DFT results

r2SCAN run on Ba₄CuScHf₂O₉Te in P4/nmm, No. 129 finished: cell volume = 596.9 Å³, number of atoms in the cell = 36
MACE-MPA-0 (machine-learned potential) run on Ta3Ni4 in I4/mmm finished: unit cell volume (14 atoms) = 196.2 Å³
r2SCAN run on ScZn₁₁Ge in C2/m, No. 12 finished: cell volume = 393.9 Å³, number of atoms in the cell = 26, volume per atom = 15.15 Å³
r2SCAN run on IrPtSi2 in Pmc21 finished: cell volume = 117.1 Å³, number of formula units Z = 2, volume per atom = 14.63 Å³
r2SCAN run on SrCo₄In₂Ge₄ in I4̄2m, No. 121 finished: conventional cell volume (Z = 2) = 365.4 Å³
rVV10 run on ZrHf₂SSe₅ in P3m1, No. 156 finished: volume of the conventional unit cell (Z = 1) = 228.2 Å³
r2SCAN run on Ti₅Tc₄Co₂ in Cmcm, No. 63 finished: unit-cell volume = 623.9 Å³, number of atoms in the cell = 44
r2SCAN run on BaMg₂O₃ in Immm, No. 71 finished: unit cell volume = 158.7 Å³, number of atoms in the cell = 12, volume per atom = 13.22 Å³
HSE06 run on Ti₃NbCo₂ in P4/mmm, No. 123 finished: unit-cell volume (6 atoms) = 85.72 Å³, volume per atom = 14.29 Å³
PBE run on HfZrSn₂O₈ in P1̄, No. 2 finished: conventional cell volume = 154.8 Å³, number of formula units Z = 1
HSE06 run on Cd₂BeO₃ in Cmc2₁, No. 36 finished: volume of the conventional unit cell (24 atoms) = 289.4 Å³
MACE-MPA-0 (machine-learned potential) run on Pd₂InAl in P6₃/mmc, No. 194 finished: unit cell volume = 138.8 Å³, number of formula units Z = 2
PBEsol run on Zn₅S₃Te₂ in C2, No. 5 finished: conventional cell volume = 446.7 Å³, number of formula units Z = 2
r2SCAN run on Hf₂BeZnB in Amm2, No. 38 finished: volume of the conventional unit cell = 138.4 Å³, number of atoms in the cell = 10, volume per atom = 13.84 Å³
SevenNet-0 (machine-learned potential) run on MnCoB2 in Pmn21 finished: cell volume V = 64.15 Å³, number of atoms in the cell = 8
SevenNet-l3i5 (machine-learned potential) run on Fe₇Ni₅ in Pmm2, No. 25 finished: volume of the unit cell (Z = 1) = 135.8 Å³
PBEsol run on K2Te in Fm-3m finished: unit-cell volume = 531.3 Å³, number of atoms in the cell = 12, volume per atom = 44.27 Å³
SevenNet-0 (machine-learned potential) run on CrGaNb₂O₈ in C2/m, No. 12 finished: cell volume = 319.7 Å³, number of formula units Z = 2
r²SCAN+rVV10 run on Na₄Au₂Se in I4/mmm, No. 139 finished: unit cell volume = 318.5 Å³, number of formula units Z = 2, volume per atom = 22.75 Å³
PBEsol run on Sc₃Li₄Si₄ in Immm, No. 71 finished: unit cell volume = 347.0 Å³, number of formula units Z = 2
PET-MAD-S 1.6+D3(BJ) (machine-learned potential) run on PbTiCl6 in R3 finished: volume of the unit cell (hexagonal axes) = 662.0 Å³, number of formula units Z = 3
MACE-MPA-0 (machine-learned potential) run on ZnCdIn₄S₈ in F4̄3m, No. 216 finished: volume of the conventional unit cell = 1279 Å³, number of formula units Z = 4, volume per atom = 22.85 Å³
optB88-vdW run on LaGaSiN in P4/nmm, No. 129 finished: unit cell volume = 144.5 Å³, number of atoms in the cell = 8
PBEsol run on InGa₃S₂Te₄ in P1, No. 1 finished: cell volume (10 atoms) = 291.8 Å³, volume per atom = 29.18 Å³
MS0 run on BaVAsO₆ in P3̄1c, No. 163 finished: cell volume V = 249.9 Å³, number of atoms in the cell = 18, volume per atom = 13.88 Å³
B1WC run on Cs2MgSnTe4 in I-42m finished: unit-cell volume (16 atoms) = 603.0 Å³
r2SCAN run on Ga₃WN₅ in P2₁, No. 4 finished: volume of the conventional unit cell (Z = 4) = 469.4 Å³
r2SCAN run on VWFe₂Co₈ in P4̄m2, No. 115 (remark: doubtful) finished: volume of the conventional unit cell = 281.6 Å³, number of atoms in the cell = 24
PBEsol run on In₃NAsSb in Cm, No. 8 finished: conventional cell volume = 298.4 Å³, number of atoms in the cell = 12
r²SCAN+SOC run on Nb₃S in Pm3̄n, No. 223 finished: unit cell volume = 129.1 Å³, number of atoms in the cell = 8, volume per atom = 16.14 Å³
PET-MAD-S 1.6 (machine-learned potential) run on Ga3BP4 in P-43m finished: unit-cell volume (8 atoms) = 142.2 Å³, volume per atom = 17.77 Å³
r²SCAN+D4 run on tetragonal NaBH₄ in P4₂/nmc, No. 137 finished: unit cell volume (Z = 2) = 105.8 Å³, volume per atom = 8.820 Å³